compound & symmetry & system & method & remark & magnetic-ion share of the DMFT DOS at the gap edge where that share is smaller (0 if gapless or if a wide band sets the gap) [%] & electronic heat capacity coefficient by DMFT [mJ/(mol K²)] & experiment \\
\hline
V5Mn4Al2Si & P-3m1 & double counting: fixed, bands: r2scan, kelvin: 600 & r2SCAN+DMFT at 600 K with a fixed double counting & - & 0.00 & 47 & - \\
tetragonal V8Co & I4/mmm, no. 139 & - & PBEsol+DMFT at 600 K with a fixed double counting & - & 0.00 & 33.12 & - \\
orthorhombic Ti6NbRh5 & Immm, no. 71 & - & PBEsol+DMFT at 600 K with a fixed double counting & - & 0.00 & 20.6 & - \\
NiCu3 & Pm-3m & - & PBEsol+DMFT at 600 K with a fixed double counting & - & 0.00 & 5.6 & - \\
tetragonal Ti4NbC4 & I4/m, no. 87 & - & PBEsol+DMFT at 600 K with a fixed double counting & - & 0.00 & 10.386 & - \\
tetragonal ZrRhGa5 & P4/mmm, no. 123 & - & r2SCAN+DMFT at 600 K with a fixed double counting & - & 0.00 & 5.551 & - \\
cubic Ti2C & Pn-3m, no. 224 & double counting: fixed, bands: pbesol, kelvin: 600 & PBEsol+DMFT at 600 K with a fixed double counting & - & 0.00 & 13.5 & - \\
full-Heusler Rh2NiSn & - & - & PBEsol+DMFT at 600 K with a fixed double counting & - & 0.00 & 34.8 & - \\
tetragonal Hf4NiGa & P4/mcc, no. 124 & - & r2SCAN+DMFT at 600 K with a fixed double counting & - & 0.00 & 14.28 & - \\
orthorhombic Sm2Co3Ga9 & Cmcm, no. 63 & - & PBEsol+DMFT at 600 K with a fixed double counting & 4f levels left out & 0.00 & 19.5 & - \\
K2NiF4-type Sr2RuO4 & - & - & r2SCAN+DMFT at 600 K & - & 0.00 & 18.27 & Sommerfeld coefficient 38.01 mJ/(mol K²) (normal state) \\
trigonal ZrTi3Mn8 & P3m1, no. 156 & double counting: fixed, bands: pbesol, kelvin: 600 & PBEsol+DMFT at 600 K with a fixed double counting & - & 0.00 & 56 & - \\
MAX-phase Cr2GeC & - & double counting: fixed, bands: r2scan, kelvin: 600 & r2SCAN+DMFT at 600 K with a fixed double counting & - & 0.00 & 10.8 & Cr2GeC (Cr2AlC type, P63/mmc): Sommerfeld coefficient 26.12 mJ/(mol K²) (specific heat) \\
cubic CoAl2 & Fm-3m, no. 225 & - & PBEsol+DMFT at 600 K with a fixed double counting & - & 0.00 & 5.4 & - \\
rhombohedral Zr2Mo2C3 & R-3m, no. 166 & double counting: fixed, bands: r2scan, kelvin: 600 & r2SCAN+DMFT at 600 K with a fixed double counting & - & 0.00 & 8.4 & - \\
tetragonal V3CrFe2 & P4/mmm, no. 123 & double counting: fixed, bands: pbesol, kelvin: 600 & PBEsol+DMFT at 600 K with a fixed double counting & - & 0.00 & 34.2 & - \\
orthorhombic GdCoGa2 & Cmmm, no. 65 & - & PBEsol+DMFT at 600 K with a fixed double counting & - & 0.00 & 10.4 & - \\
tetragonal V2NiIn5 & P4/mbm, no. 127 & double counting: fixed, bands: pbesol, kelvin: 600 & PBEsol+DMFT at 600 K with a fixed double counting & - & 0.00 & 59.2 & - \\
V6InSn & P4/mmm & double counting: fixed, bands: pbesol, kelvin: 600 & PBEsol+DMFT at 600 K with a fixed double counting & - & 0.00 & 56 & - \\
La12Fe6Sb & Im-3 & double counting: fixed, bands: pbesol, kelvin: 600 & PBEsol+DMFT at 600 K with a fixed double counting & - & 0.00 & 236 & - \\
monoclinic K5Ti6Te12 & C2/m, no. 12 & double counting: fixed, bands: pbesol, kelvin: 600 & PBEsol+DMFT at 600 K with a fixed double counting & - & 0.00 & 120 & - \\
tetragonal TiCrMnC & P4/nmm, no. 129 & double counting: fixed, bands: r2scan, kelvin: 600 & r2SCAN+DMFT at 600 K with a fixed double counting & - & 0.00 & 8.8 & - \\
orthorhombic V5P2N & Pbam, no. 55 & - & r2SCAN+DMFT at 600 K with a fixed double counting & - & 0.00 & 10.64 & - \\
trigonal BiCo2O6 & P-31m, no. 162 & double counting: following, bands: pbesol, kelvin: 600 & PBEsol+DMFT at 600 K & - & 0.00 & 47.7 & - \\
tetragonal GdCoGe & P4/nmm, no. 129 & double counting: fixed, bands: pbesol, kelvin: 600 & PBEsol+DMFT at 600 K with a fixed double counting & - & 0.00 & 14.4 & - \\
hexagonal Ti3ZnC2 & P63/mmc, no. 194 & - & PBEsol+DMFT at 600 K with a fixed double counting & - & 0.00 & 6.12 & - \\
Ti4MoCo & P-3m1 & double counting: fixed, bands: r2scan, kelvin: 600 & r2SCAN+DMFT at 600 K with a fixed double counting & - & 0.00 & 15.90 & - \\
orthorhombic Cr8GaGe3C4 & Pmm2, no. 25 & - & PBEsol+DMFT at 600 K with a fixed double counting & - & 0.00 & 62 & - \\
tetragonal DyTi2Ga4 & I4/mmm, no. 139 & - & PBEsol+DMFT at 600 K with a fixed double counting & 4f levels left out & 0.00 & 20.58 & - \\
monoclinic FeCoB2 & P21/m, no. 11 & double counting: fixed, bands: r2scan, kelvin: 600 & r2SCAN+DMFT at 600 K with a fixed double counting & - & 0.00 & 17.56 & - \\
hexagonal HfMn2Be3 & P6/mmm, no. 191 & double counting: fixed, bands: r2scan, kelvin: 600 & r2SCAN+DMFT at 600 K with a fixed double counting & - & 0.00 & 31.8 & - \\
monoclinic Sc5Co2 & C2/c, no. 15 & - & PBEsol+DMFT at 600 K with a fixed double counting & - & 0.00 & 22.82 & - \\